r2SCAN+U+rVV10 gives Mn2AgRbBr6 (C2/c, monoclinic) a Mn–Br nearest-neighbor distance of 2.49 Å, an Ag–Br nearest-neighbor distance of 2.63 Å and a Rb–Br nearest-neighbor distance of 3.28 Å.